According to MACE-MPA-0 (machine-learned potential), Bi3Cd4Rb in P4/mmm has a unit cell volume (8 atoms) of 270.8 Å³ and a volume per atom of 33.85 Å³.